Within r2SCAN+rVV10, CdGaAlTe4 in I-4 is found to have an energy of formation of -0.50 eV/atom. Electron carriers in Rb3PdF5 in P4/mbm was studied in HSE06 + spin-orbit coupling (remark: The electrons are so heavy that they may hop rather than move in bands, which the calculation assumes), where its Seebeck coefficient at 900 K (doping 1e+18 per cm³) equals -803 μV/K, its Seebeck coefficient at 900 K (doping 1e+19 per cm³) equals -604 μV/K, its Seebeck coefficient at 900 K (doping 1e+20 per cm³) equals -405 μV/K and its Seebeck coefficient at 900 K (doping 1e+21 per cm³) equals -200 μV/K. PdCr2Se4 in Fd-3m was studied in r2SCAN, where its shear modulus equals 13.0 GPa, its Young's modulus equals 37.0 GPa, its Poisson ratio equals 0.42, its density equals 6.03 g/cm³, its hydrostatic bulk modulus equals 81.1 GPa and its universal anisotropy index equals 4.1. Zn8TeSe7 in F-43m was studied in r2SCAN, where its mean Bader basin volume (Zn) equals 15.0 Å³, its mean Bader basin volume (Te) equals 36.8 Å³ and its mean Bader basin volume (Se) equals 31.2 Å³.